DFT results

Task: estimate the r2SCAN result for HfMn$_{4}$B$_{2}$ (space group Cmmm) (remark: metallic, and in good metals electrons carry most of the heat).
Answer: bulk-to-shear modulus ratio 1.24, v$_{l}$ 6.09 km/s, transverse wave speed c$_{T}$ 3.79 km/s, average elastic wave velocity v$_{m}$ 4.18 km/s, Θ$_{D}$ 553 K and minimum lattice thermal conductivity 1.5 W/(m·K)

Task: estimate the r2SCAN result for SrAu$_{2}$GaAl (space group P4/nmm) (remark: metallic, and in good metals electrons carry most of the heat).
Answer: bulk-to-shear modulus ratio 3.26, v$_{l}$ 3.50 km/s, transverse wave speed c$_{T}$ 1.63 km/s, average elastic wave velocity v$_{m}$ 1.84 km/s, Θ$_{D}$ 198 K and minimum lattice thermal conductivity 0.49 W/(m·K)

Q: What does r²SCAN+rVV10 give for stannous sulfate (space group Pnma)?
A: The bulk-to-shear modulus ratio is 1.80, the v$_{l}$ is 3.46 km/s, the transverse wave speed c$_{T}$ is 1.95 km/s, the average elastic wave velocity v$_{m}$ is 2.17 km/s, the Θ$_{D}$ is 270 K and the minimum lattice thermal conductivity is 0.71 W/(m·K).

Q: What does r2SCAN give for LiNbO3-type PbZnO3 (space group R3c)?
A: The bulk-to-shear modulus ratio is 2.59, the v$_{l}$ is 5.09 km/s, the transverse wave speed c$_{T}$ is 2.57 km/s, the average elastic wave velocity v$_{m}$ is 2.88 km/s, the Θ$_{D}$ is 373 K and the minimum lattice thermal conductivity is 1.1 W/(m·K).

Q: What does r2SCAN give for BaPbSi$_{2}$O$_{6}$ (space group Cmcm)?
A: The bulk-to-shear modulus ratio is 1.82, the v$_{l}$ is 4.73 km/s, the transverse wave speed c$_{T}$ is 2.66 km/s, the average elastic wave velocity v$_{m}$ is 2.96 km/s, the Θ$_{D}$ is 352 K and the minimum lattice thermal conductivity is 0.89 W/(m·K).

Q: What does r2SCAN give for Pd9SnGe2 (space group P4/mmm) (remark: metallic, and in good metals electrons carry most of the heat)?
A: The bulk-to-shear modulus ratio is 3.12, the v$_{l}$ is 4.72 km/s, the transverse wave speed c$_{T}$ is 2.24 km/s, the average elastic wave velocity v$_{m}$ is 2.52 km/s, the Θ$_{D}$ is 303 K and the minimum lattice thermal conductivity is 0.83 W/(m·K).

Task: estimate the r2SCAN result for Rh$_{2}$BiSb (space group P2$_{1}$/c) (remark: metallic, and in good metals electrons carry most of the heat).
Answer: bulk-to-shear modulus ratio 2.81, v$_{l}$ 4.20 km/s, transverse wave speed c$_{T}$ 2.06 km/s, average elastic wave velocity v$_{m}$ 2.32 km/s, Θ$_{D}$ 254 K and minimum lattice thermal conductivity 0.63 W/(m·K)

Task: estimate the r²SCAN+rVV10 result for Pb$_{2}$Ti$_{3}$O$_{8}$ (space group C2/m).
Answer: bulk-to-shear modulus ratio 2.33, v$_{l}$ 4.82 km/s, transverse wave speed c$_{T}$ 2.52 km/s, average elastic wave velocity v$_{m}$ 2.82 km/s, Θ$_{D}$ 351 K and minimum lattice thermal conductivity 0.96 W/(m·K)

Task: estimate the r2SCAN result for Ca$_{8}$AuP$_{5}$ (space group I$\bar{4}$).
Answer: bulk-to-shear modulus ratio 1.63, v$_{l}$ 5.20 km/s, transverse wave speed c$_{T}$ 3.02 km/s, average elastic wave velocity v$_{m}$ 3.35 km/s, Θ$_{D}$ 345 K and minimum lattice thermal conductivity 0.75 W/(m·K)

Q: What does r2SCAN give for CaMgGa2 (space group Pnma) (remark: metallic, and in good metals electrons carry most of the heat)?
A: The bulk-to-shear modulus ratio is 1.50, the v$_{l}$ is 4.88 km/s, the transverse wave speed c$_{T}$ is 2.89 km/s, the average elastic wave velocity v$_{m}$ is 3.21 km/s, the Θ$_{D}$ is 336 K and the minimum lattice thermal conductivity is 0.74 W/(m·K).

Task: estimate the r2SCAN result for silver chromate (space group Fddd).
Answer: bulk-to-shear modulus ratio 5.53, v$_{l}$ 3.74 km/s, transverse wave speed c$_{T}$ 1.43 km/s, average elastic wave velocity v$_{m}$ 1.62 km/s, Θ$_{D}$ 201 K and minimum lattice thermal conductivity 0.64 W/(m·K)

Q: What does r2SCAN give for Ta$_{2}$Co$_{2}$InSb (space group I$\bar{4}$2d)?
A: The bulk-to-shear modulus ratio is 1.92, the v$_{l}$ is 5.11 km/s, the transverse wave speed c$_{T}$ is 2.84 km/s, the average elastic wave velocity v$_{m}$ is 3.16 km/s, the Θ$_{D}$ is 364 K and the minimum lattice thermal conductivity is 0.90 W/(m·K).

Q: What does r2SCAN give for Cs$_{2}$HAsO$_{4}$·2H$_{2}$O (space group P2$_{1}$/c)?
A: The bulk-to-shear modulus ratio is 2.88, the v$_{l}$ is 3.24 km/s, the transverse wave speed c$_{T}$ is 1.58 km/s, the average elastic wave velocity v$_{m}$ is 1.78 km/s, the Θ$_{D}$ is 217 K and the minimum lattice thermal conductivity is 0.60 W/(m·K).

Task: estimate the r2SCAN result for Co$_{21}$Ga$_{2}$B$_{6}$ (space group Fm$\bar{3}$m) (remark: metallic, and in good metals electrons carry most of the heat).
Answer: bulk-to-shear modulus ratio 2.70, v$_{l}$ 6.46 km/s, transverse wave speed c$_{T}$ 3.22 km/s, average elastic wave velocity v$_{m}$ 3.61 km/s, Θ$_{D}$ 504 K and minimum lattice thermal conductivity 1.6 W/(m·K)

Q: What does r2SCAN give for Hf3ZrCo4 (space group R-3m) (remark: metallic, and in good metals electrons carry most of the heat)?
A: The bulk-to-shear modulus ratio is 1.82, the v$_{l}$ is 4.78 km/s, the transverse wave speed c$_{T}$ is 2.69 km/s, the average elastic wave velocity v$_{m}$ is 2.99 km/s, the Θ$_{D}$ is 353 K and the minimum lattice thermal conductivity is 0.89 W/(m·K).

Q: What does r2SCAN give for Ca$_{2}$CuGe$_{2}$Si (space group Fmmm) (remark: metallic, and in good metals electrons carry most of the heat)?
A: The bulk-to-shear modulus ratio is 1.32, the v$_{l}$ is 5.67 km/s, the transverse wave speed c$_{T}$ is 3.48 km/s, the average elastic wave velocity v$_{m}$ is 3.84 km/s, the Θ$_{D}$ is 414 K and the minimum lattice thermal conductivity is 0.92 W/(m·K).

Q: What does r2SCAN give for Sc$_{5}$Si$_{6}$ (space group Cmmm) (remark: metallic, and in good metals electrons carry most of the heat)?
A: The bulk-to-shear modulus ratio is 1.53, the v$_{l}$ is 7.71 km/s, the transverse wave speed c$_{T}$ is 4.56 km/s, the average elastic wave velocity v$_{m}$ is 5.05 km/s, the Θ$_{D}$ is 576 K and the minimum lattice thermal conductivity is 1.4 W/(m·K).

Q: What does r2SCAN give for Ti$_{2}$PdPt$_{3}$ (space group Cmmm) (remark: metallic, and in good metals electrons carry most of the heat)?
A: The bulk-to-shear modulus ratio is 2.37, the v$_{l}$ is 4.93 km/s, the transverse wave speed c$_{T}$ is 2.56 km/s, the average elastic wave velocity v$_{m}$ is 2.86 km/s, the Θ$_{D}$ is 345 K and the minimum lattice thermal conductivity is 0.91 W/(m·K).

Q: What does r²SCAN+rVV10 give for KAlTe2 (space group I4/mcm)?
A: The bulk-to-shear modulus ratio is 1.48, the v$_{l}$ is 3.27 km/s, the transverse wave speed c$_{T}$ is 1.95 km/s, the average elastic wave velocity v$_{m}$ is 2.16 km/s, the Θ$_{D}$ is 203 K and the minimum lattice thermal conductivity is 0.40 W/(m·K).

Task: estimate the r2SCAN result for SrMg$_{2}$In (space group Cmcm) (remark: metallic, and in good metals electrons carry most of the heat).
Answer: bulk-to-shear modulus ratio 1.79, v$_{l}$ 4.04 km/s, transverse wave speed c$_{T}$ 2.29 km/s, average elastic wave velocity v$_{m}$ 2.54 km/s, Θ$_{D}$ 244 K and minimum lattice thermal conductivity 0.50 W/(m·K)

Task: estimate the r2SCAN result for La$_{2}$YMg (space group I4/mmm) (remark: metallic, and in good metals electrons carry most of the heat).
Answer: bulk-to-shear modulus ratio 1.43, v$_{l}$ 3.52 km/s, transverse wave speed c$_{T}$ 2.12 km/s, average elastic wave velocity v$_{m}$ 2.34 km/s, Θ$_{D}$ 216 K and minimum lattice thermal conductivity 0.41 W/(m·K)

Task: estimate the r2SCAN result for Dy$_{3}$Mn$_{3}$Ga$_{2}$Si (space group P$\bar{6}$2m) (remark: metallic, and in good metals electrons carry most of the heat).
Answer: bulk-to-shear modulus ratio 1.44, v$_{l}$ 4.45 km/s, transverse wave speed c$_{T}$ 2.67 km/s, average elastic wave velocity v$_{m}$ 2.96 km/s, Θ$_{D}$ 325 K and minimum lattice thermal conductivity 0.74 W/(m·K)

Task: estimate the r²SCAN+rVV10 result for C22H12N6NiS4 (space group P-1).
Answer: bulk-to-shear modulus ratio 2.73, v$_{l}$ 3.66 km/s, transverse wave speed c$_{T}$ 1.82 km/s, average elastic wave velocity v$_{m}$ 2.04 km/s, Θ$_{D}$ 267 K and minimum lattice thermal conductivity 0.78 W/(m·K)

Task: estimate the r²SCAN+rVV10 result for NaC$_{10}$NF$_{14}$ (space group P$\bar{1}$).
Answer: bulk-to-shear modulus ratio 2.90, v$_{l}$ 3.10 km/s, transverse wave speed c$_{T}$ 1.51 km/s, average elastic wave velocity v$_{m}$ 1.69 km/s, Θ$_{D}$ 225 K and minimum lattice thermal conductivity 0.68 W/(m·K)